L12 Fe3Ge by revTPSS => total magnetic moment per formula unit 6.42 μB
UWB4 in Cmmm by AM05+SOC => total magnetic moment per formula unit 0.38 μB
BaLa2S4 in Pnma by HSE06 => total magnetic moment per formula unit 0.00 μB
K2Ba2Pt in R-3m by r2SCAN => total magnetic moment per formula unit 0.00 μB